First-principles data

orthorhombic AuPd2La (Pmma) by DFT (r2SCAN) → bulk modulus B 104 GPa
rhombohedral MoY3O6 (R-3) by r²SCAN+U → highest spin moment in any atom-centred sphere 1.82 μ_B
cubic Co21Ge2B6 (Fm-3m) by DFT (r2SCAN) → d(log moment)/d(log volume) 1.33, bulk modulus 237 GPa
monoclinic Ag3SeS (C2/m) by DFT (r2SCAN) → intensity reflection coefficient at 450 nm 23 %, intensity reflection coefficient at 550 nm 22 %, intensity reflection coefficient at 633 nm 31 %, intensity reflection coefficient at 650 nm 31 %
orthorhombic Ir3Ca2 (Immm) by DFT (r2SCAN) → average volume per atom 20.5 Å³/atom
monoclinic indium orthovanadate(001) surface (C2/m), top layer O, then V, from the bulk band edges by DFT (r2SCAN) → CBM depth below vacuum 5.14 eV
TaCoSi (Pnma) by PBEsol+DMFT at 600 K with a fixed double counting, paramagnetic → E_g (DMFT, paramagnetic) 0.0 eV, DMFT mass enhancement 1.23, γ_DMFT per f.u. 1.9 mJ/(mol K²), maximum root-mean-square z component of the instantaneous local moment in DMFT 1.38 μ_B, maximum persistent local moment μ_loc (one Cartesian component, paramagnetic DMFT) 0.08 μ_B
tetragonal Al3CaLiN4 (I4_1/a) by DFT (r2SCAN) → Pugh's ratio B/G 1.54, longitudinal sound velocity 8.97 km/s, transverse acoustic velocity 5.29 km/s, average speed of sound 5.86 km/s, θ_Debye 783 K, κ_min 2.2 W/(m K)
tetragonal Bi4Sc5Te (I4/m) by DFT (r2SCAN) → average DOS within approximately ±0.4 eV of the Fermi level 0.364 states/eV per atom
La3Cu (Pnma), +1.5% biaxial strain in the (001) plane by DFT (r2SCAN) → average DOS within approximately ±0.4 eV of the Fermi level 1.212 states/eV per atom, energy relative to the unstrained structure 2.233 meV per atom, half-trace of the in-plane stress tensor (compression negative) 0.782 GPa
BiCuTe2 (Pnma) by DFT (r2SCAN) → bulk modulus B 36 GPa
CdZnTe2 (P-4m2) by hybrid DFT (HSE06) → theoretical min. direct gap 1.82 eV, theoretical fundamental gap including spin–orbit effects 1.52 eV, theoretical lowest direct bandgap including spin-orbit interaction 1.52 eV
BaNdFe2O5 (P4/mmm) by r²SCAN+U → modulus of elasticity in shear 77.8 GPa, modulus of elasticity 198 GPa, Poisson ratio (ν) 0.27, density 6.56 g/cm3, bulk modulus 140 GPa, A^U 0.49
monoclinic Co6Ta6Si (Cm) by r²SCAN+DMFT at 600 K with a fixed double counting → magnetic-ion contribution to the states at the poorer edge of the DMFT gap (0 if there is no gap or a wide band sets it) 0.00 %
monoclinic RuAuTe4(100) surface (P2/m), top layer Te, then Te and AuRu by r²SCAN+rVV10 → tensile surface stress τ averaged over in-plane directions 0.8 N/m
rhombohedral ordered Mg2Sn0.5Ge0.5 (R-3m), at 300 K by DFT (r2SCAN) → frequency at 50% cumulative lattice thermal conductivity 68 cm⁻¹, frequency at 90% cumulative lattice thermal conductivity 201 cm⁻¹
non-crystalline C9Si91 (mass density 2.411 g cm⁻³) by r²SCAN+rVV10 (remark: a learned potential made the glass) → isotropic pressure -0.1 GPa
hexagonal InRhZr (P-62m) by DFT (r2SCAN) → interband ε_2 averaged over 800–2500 nm 27
cubic Pt3V (Pm-3m), +3% uniaxial strain along [001], other dimensions held by HISS (remark: without LO-TO splitting) → highest optical phonon frequency at Γ 200 cm⁻¹
Hf2Pd3Zn2 (C2/m) by DFT (r2SCAN) → color coordinate L* 75, a* coordinate in CIELAB color space 3, b* value 11, metric chroma C*_ab 11
Pd4GeSi3 (Pm) by DFT (r2SCAN) → heat of formation -0.48 eV per atom
monoclinic GePbN2O (Cm) by PET-MAD-S 1.6+D3(BJ) (machine-learned potential) → lowest optical-branch frequency at the BZ center (negative for an imaginary mode) 90.94 cm⁻¹
rhombohedral TmKSe2 (R-3m) by r²SCAN+rVV10 → heat of formation -2.05 eV per atom
monoclinic Tb2SmLi3S6 (C2/m) by DFT (r2SCAN) → effective electron mass in the b direction 0.44 m₀, a-axis electron effective mass 0.44 m₀, effective mass of electrons along the ab-plane normal 0.54 m₀